According to BLYP+D3, orthorhombic CdCu2SiS2Se2 (space group Fmm2) has a conventional cell volume of 685.3 Å³ and a number of atoms in the cell of 32.
At the MACE-MPA-0 (machine-learned potential) level, rhombohedral AlGaIn2Se6 (space group R3) shows a cell volume (hexagonal axes, 30 atoms) of 717.6 Å³ and a volume per atom of 23.92 Å³.
At the r2SCAN+U level, orthorhombic OsCrCeO6 (space group Pna2_1) shows a volume of the conventional unit cell of 418.3 Å³ and a number of atoms in the cell of 36.
At the BLYP level, half-Heusler NiScSb shows a unit cell volume of 238.8 Å³, a number of formula units Z of 4 and a volume per atom of 19.90 Å³.
According to DFT (PBEsol), ScTaB2 (space group Pmn21) has a unit cell volume (8 atoms) of 94.83 Å³.
At the DFT (r2SCAN) level, Dy4O4Se3 (space group Amm2) shows a cell volume V (Z = 2) of 393.4 Å³ and a volume per atom of 17.88 Å³.
At the DFT (PBEsol) level, orthorhombic ZrHf3O8 (space group Cmmm) shows a volume of the unit cell of 257.4 Å³ and a number of formula units Z of 2.
According to PET-OMat-S (machine-learned potential), Hf2SiGeTe8 (space group Pmmm) has a unit cell volume (12 atoms) of 382.7 Å³ and a volume per atom of 31.89 Å³.
According to MACE-MPA-0 (machine-learned potential), orthorhombic Ni5PtFe2 (space group Cmmm) has a cell volume V of 189.8 Å³, a number of atoms in the cell of 16 and a volume per atom of 11.86 Å³.
At the DFT (r2SCAN) level, BaLi2SiS3Se (space group P1) shows a cell volume V of 181.9 Å³ and a number of atoms in the cell of 8.
According to DFT (r2SCAN), orthorhombic ZrSb (space group Cmcm) has a unit cell volume (Z = 12) of 570.7 Å³.
At the SevenNet-l3i5 (machine-learned potential) level, tetragonal GaCo4Sc5 (space group P4/mmm) shows a unit cell volume (Z = 1) of 161.0 Å³.